First-principles data

compound, space group, method, remark, result
CsCdNpSe3, "Cmcm, no. 63", r²SCAN+rVV10, -, total spin moment 4.00 μB per formula unit
K2ZnSiSe4, "I-42m, no. 121", DFT (r2SCAN), -, magnetic moment 0.00 μB per formula unit
C3Sb4, "C2/m, no. 12", r²SCAN+rVV10, -, magnetic moment per formula unit 0.00 μB
V4CrRu6Te, I4/mmm, DFT (r2SCAN), the magnetic order is undecided, net magnetic moment 0.00 μB per formula unit